Formula  Symmetry  System  Theory  Remark  Formation enthalpy [eV per atom]
Sr3Zn2  Immm  -  DFT (r2SCAN)  -  -0.11
CuAlBi  P63mc  -  MS2  doubtful: it includes the strain energy of another functional's geometry  0.15
CuTa3O8  Pmma  -  r2SCANh  -  -2.72
CaCu2SiS4  I-42m  -  DFT (r2SCAN)  -  -1.02
Gd2O2(CO3)  Cmcm  -  DFT (r2SCAN)  -  -2.99
MgTi6Pd12  R-3  -  DFT (r2SCAN)  -  -0.56
Ag3CuSe2  R32  -  SevenNet-l3i5 (machine-learned potential)  -  -0.07
Ag3MoI2Cl6  C2/m  -  r2SCAN+U+rVV10  -  -0.67
HfRuIrAl  F-43m  -  vdW-DF2  -  -0.97
Sb2TeSe2  R-3m  -  r2SCAN+rVV10  -  -0.19
NbVRu3Si2  R3m  -  TPSS  doubtful: it includes the strain energy of another functional's geometry  -0.53
Cs2Rb2AuBr3  Cmmm  -  DFT (r2SCAN)  -  -1.63
Sr2Zn3Ge5  P-4m2  -  DFT-PBEsol  -  -0.28
CuPt3O6  Cmmm  -  r2SCAN+U  -  -0.74
Zr8O3N2  C2/m  -  DFT (r2SCAN)  -  -1.94
Ni2Cr2Ge2O9  P-3c1  -  r2SCAN+U  -  -1.86
La2MnAl3  P63/mmc  -  DFT (r2SCAN)  -  -0.44
NbTi5C3N3  P4mm  -  PET-MAD-S 1.6 (machine-learned potential)  -  -1.46
RaTlBi  P3m1  -  r2SCAN+rVV10  -  -0.68
LiTlMnCl6  P312  -  r2SCAN+U+rVV10  -  -1.36
InAl5As4Bi2  P3m1  -  hybrid DFT (HSE06)  doubtful: it includes the strain energy of another functional's geometry  -0.32
Sr3CaCuAgSb2  Pm  2 + 2 superlattice  mBEEF  doubtful: it includes the strain energy of another functional's geometry  -0.67
Cs3TlO3  C2/m  -  r2SCAN+rVV10  -  -1.28
V2SiGeO4  R-3m  2 + 2 superlattice  DFT (r2SCAN)  -  -1.87
Y4Cu3O4S4  I-42m  -  DFT (r2SCAN)  -  -2.37
Al5Te4Se4  F-43m  -  DFT (r2SCAN)  -  -0.64
Fe2CoPt3  P2/m  -  hybrid DFT (HSE06)  doubtful: it includes the strain energy of another functional's geometry  -0.53
C2Te  R-3m  -  r2SCAN+rVV10  -  0.05
Mg4GeSe2S3  Cm  -  PET-OMAD-S (machine-learned potential)  -  -1.16
Fe13Ag3  P4/mmm  -  DFT (r2SCAN)  -  0.26
SrMg2Au2  I4/mmm  -  DFT (r2SCAN)  -  -0.67
Nb5V  Cmmm  -  MACE-MPA-0 (machine-learned potential)  -  0.02